Computed values

Within r2SCAN, SrMgAgSn₂ (I4̄m2) is found to have a ⟨q_Bader⟩(Sr) of 1.41 e, a ⟨q_Bader⟩(Mg) of 1.50 e, a ⟨q_Bader⟩(Ag) of -0.55 e and a ⟨q_Bader⟩(Sn) of -1.18 e.
Electrons in Ba₂B₁₀O₁₇ (P1̄) was studied in r²SCAN + SOC, where its Seebeck coefficient at 900 K and a carrier concentration of 1e+18 cm⁻³ equals -672 μV K⁻¹, its Seebeck coefficient at 900 K and a carrier concentration of 1e+19 cm⁻³ equals -474 μV K⁻¹, its Seebeck coefficient at 900 K and a carrier concentration of 1e+20 cm⁻³ equals -282 μV K⁻¹ and its Seebeck coefficient at 900 K and a carrier concentration of 1e+21 cm⁻³ equals -121 μV K⁻¹.
Y4Rh2Pd (R-3m) was studied in r2SCAN, where its reflectivity for light of wavelength 450 nm equals 40 %, its reflectivity for light of wavelength 550 nm equals 52 %, its reflectivity for light of wavelength 633 nm equals 56 % and its reflectivity for light of wavelength 650 nm equals 56 %.
Within HSE06 + SOC, holes in rock-salt PbSe (Fm-3m) is found to have a max. power factor/τ (Seebeck magnitude ≥ 100 μV/K, T = 300 K) of 3.8 ×10¹⁰ W/(m K² s) and a max. power factor/τ (Seebeck magnitude ≥ 100 μV/K, T = 600 K) of 79 ×10¹⁰ W/(m K² s).